First-principles data

Within HSE06, the cubic ZnS(110)/tetragonal CuAlS2(110) interface, coincidence cell 3 (remark: this method missed its lab check) is found to have a valence offset (film less substrate) of -0.83 eV and a conduction offset (film less substrate) of -0.55 eV.